DFT results

When Y4RuIr3 (I4/mmm) is calculated with DFT-r2SCAN, the shear modulus is 51.4 GPa, the Young's modulus is 137 GPa, the Poisson ratio is 0.33, the density is 10.8 g/cm³, the hydrostatic bulk modulus is 135 GPa and the universal anisotropy index is 0.17.